Simulation summary

ScMgAg3 (Cmcm) | r2SCAN | unscreened Drude plasma energy: 4.54 eV | minimum Drude plasma frequency over polarization directions: 3.13 eV | ħω of the lowest plasmon: 10.04 eV | −ε′/ε″ (633 nm): 0.47 | αs (opaque sample): 37 % | visible light transmission (VLT) through a 10 nm film: 37 %
Ba3ZnIn (Cmcm) | r2SCAN+rVV10 | unscreened Drude plasma energy: 2.57 eV | minimum Drude plasma frequency over polarization directions: 1.42 eV | ħω of the lowest plasmon: 8.26 eV | −ε′/ε″ (633 nm): 0.50 | αs (opaque sample): 40 % | visible light transmission (VLT) through a 10 nm film: 34 %
Ti3Ir (Fm-3m) | r2SCAN | unscreened Drude plasma energy: 2.80 eV | ħω of the lowest plasmon: 13.43 eV | αs (opaque sample): 42 % | visible light transmission (VLT) through a 10 nm film: 18 % | average imaginary part of the interband relative permittivity (800–2500 nm): 43
CrNi7 (P-6m2) | r2SCAN | unscreened Drude plasma energy: 3.80 eV | minimum Drude plasma frequency over polarization directions: 3.30 eV | −ε′/ε″ (633 nm): 0.59 | αs (opaque sample): 31 % | visible light transmission (VLT) through a 10 nm film: 22 % | width of the energy range where the principal components of Re ε differ in sign: 0.00 eV
La2ScPt4Ge3 (P-4m2) | r2SCAN | unscreened Drude plasma energy: 3.36 eV | minimum Drude plasma frequency over polarization directions: 2.83 eV | ħω of the lowest plasmon: 13.75 eV | αs (opaque sample): 49 % | visible light transmission (VLT) through a 10 nm film: 36 % | width of the energy range where the principal components of Re ε differ in sign: 0.00 eV
Y2Pt9Cu (P4/mmm) | r2SCAN | unscreened Drude plasma energy: 4.21 eV | minimum Drude plasma frequency over polarization directions: 3.02 eV | ħω of the lowest plasmon: 21.51 eV | αs (opaque sample): 38 % | visible light transmission (VLT) through a 10 nm film: 14 % | width of the energy range where the principal components of Re ε differ in sign: 0.00 eV
ScMgAgIn (F-43m) | r2SCAN | unscreened Drude plasma energy: 5.05 eV | ħω of the lowest plasmon: 11.68 eV | −ε′/ε″ (633 nm): 0.13 | αs (opaque sample): 43 % | visible light transmission (VLT) through a 10 nm film: 38 % | average imaginary part of the interband relative permittivity (800–2500 nm): 25
Fe13Si3 (Pm-3m) | r2SCAN | unscreened Drude plasma energy: 4.49 eV | −ε′/ε″ (633 nm): 0.09 | αs (opaque sample): 38 % | visible light transmission (VLT) through a 10 nm film: 21 % | average imaginary part of the interband relative permittivity (800–2500 nm): 32
ScMo2 (P6_3/mmc) | r2SCAN | unscreened Drude plasma energy: 4.89 eV | minimum Drude plasma frequency over polarization directions: 3.71 eV | ħω of the lowest plasmon: 10.21 eV | −ε′/ε″ (633 nm): 0.45 | αs (opaque sample): 33 % | visible light transmission (VLT) through a 10 nm film: 20 %
Ba3Pt2Au4 (C2/m) | r2SCAN | unscreened Drude plasma energy: 3.74 eV | minimum Drude plasma frequency over polarization directions: 2.37 eV | ħω of the lowest plasmon: 20.53 eV | αs (opaque sample): 59 % | visible light transmission (VLT) through a 10 nm film: 39 % | width of the energy range where the principal components of Re ε differ in sign: 0.00 eV
Y3AgIn2 (P-3m1) | r2SCAN | unscreened Drude plasma energy: 2.36 eV | minimum Drude plasma frequency over polarization directions: 2.18 eV | ħω of the lowest plasmon: 11.95 eV | αs (opaque sample): 46 % | visible light transmission (VLT) through a 10 nm film: 24 % | width of the energy range where the principal components of Re ε differ in sign: 0.00 eV
Sr2Au6Si (Fm-3m) | r2SCAN | unscreened Drude plasma energy: 5.96 eV | ħω of the lowest plasmon: 11.31 eV | −ε′/ε″ (633 nm): 0.05 | αs (opaque sample): 29 % | visible light transmission (VLT) through a 10 nm film: 28 % | average imaginary part of the interband relative permittivity (800–2500 nm): 28
ZrAuIn2 (P4/mmm) | r2SCAN | unscreened Drude plasma energy: 4.63 eV | minimum Drude plasma frequency over polarization directions: 4.47 eV | ħω of the lowest plasmon: 12.80 eV | αs (opaque sample): 46 % | visible light transmission (VLT) through a 10 nm film: 19 % | width of the energy range where the principal components of Re ε differ in sign: 0.00 eV
BaAu2Sb2 (P4/nmm) | r2SCAN+rVV10 | unscreened Drude plasma energy: 4.37 eV | minimum Drude plasma frequency over polarization directions: 2.71 eV | ħω of the lowest plasmon: 11.34 eV | αs (opaque sample): 46 % | visible light transmission (VLT) through a 10 nm film: 29 % | width of the energy range where the principal components of Re ε differ in sign: 0.00 eV
Pd9Cu2Bi (P4/mmm) | r2SCAN | unscreened Drude plasma energy: 3.21 eV | minimum Drude plasma frequency over polarization directions: 2.97 eV | −ε′/ε″ (633 nm): 0.53 | αs (opaque sample): 31 % | visible light transmission (VLT) through a 10 nm film: 22 % | width of the energy range where the principal components of Re ε differ in sign: 0.00 eV
Y5RhTe4 (I4/mmm) | r2SCAN+rVV10 | unscreened Drude plasma energy: 3.19 eV | minimum Drude plasma frequency over polarization directions: 0.91 eV | ħω of the lowest plasmon: 15.12 eV | αs (opaque sample): 60 % | visible light transmission (VLT) through a 10 nm film: 59 % | width of the energy range where the principal components of Re ε differ in sign: 0.29 eV
La2AgZn3Ga4 (P-4m2) | r2SCAN | unscreened Drude plasma energy: 4.77 eV | minimum Drude plasma frequency over polarization directions: 4.24 eV | ħω of the lowest plasmon: 13.09 eV | −ε′/ε″ (633 nm): 0.08 | αs (opaque sample): 39 % | visible light transmission (VLT) through a 10 nm film: 21 %
Zr5Al3C (P6_3/mcm) | r2SCAN | unscreened Drude plasma energy: 3.41 eV | minimum Drude plasma frequency over polarization directions: 2.02 eV | ħω of the lowest plasmon: 16.34 eV | −ε′/ε″ (633 nm): 0.03 | αs (opaque sample): 44 % | visible light transmission (VLT) through a 10 nm film: 24 %
Ta3W2Mo3 (Pmmm) | r2SCAN | unscreened Drude plasma energy: 7.33 eV | minimum Drude plasma frequency over polarization directions: 7.14 eV | ħω of the lowest plasmon: 10.61 eV | −ε′/ε″ (633 nm): 0.17 | αs (opaque sample): 35 % | visible light transmission (VLT) through a 10 nm film: 21 %
Ca2NiCu3 (P6_3/mmc) | r2SCAN | unscreened Drude plasma energy: 4.17 eV | minimum Drude plasma frequency over polarization directions: 3.95 eV | ħω of the lowest plasmon: 8.22 eV | −ε′/ε″ (633 nm): 0.65 | αs (opaque sample): 34 % | visible light transmission (VLT) through a 10 nm film: 36 %
La4SeS3 (Cmmm) | r2SCAN+rVV10 | unscreened Drude plasma energy: 4.17 eV | minimum Drude plasma frequency over polarization directions: 3.69 eV | ħω of the lowest plasmon: 11.73 eV | −ε′/ε″ (633 nm): 1.5 | αs (opaque sample): 39 % | visible light transmission (VLT) through a 10 nm film: 78 %
VCr2Mn (I4/mmm) | r2SCAN | unscreened Drude plasma energy: 3.43 eV | minimum Drude plasma frequency over polarization directions: 2.97 eV | ħω of the lowest plasmon: 15.77 eV | αs (opaque sample): 46 % | visible light transmission (VLT) through a 10 nm film: 14 % | width of the energy range where the principal components of Re ε differ in sign: 0.00 eV
NiRh5Se8 (F-43m) | r2SCAN | unscreened Drude plasma energy: 2.32 eV | ħω of the lowest plasmon: 20.33 eV | αs (opaque sample): 50 % | visible light transmission (VLT) through a 10 nm film: 26 % | average imaginary part of the interband relative permittivity (800–2500 nm): 20
Cu3ZnGe (P-1) | r2SCAN | unscreened Drude plasma energy: 5.67 eV | minimum Drude plasma frequency over polarization directions: 4.80 eV | ħω of the lowest plasmon: 14.79 eV | −ε′/ε″ (633 nm): 0.80 | αs (opaque sample): 27 % | visible light transmission (VLT) through a 10 nm film: 22 %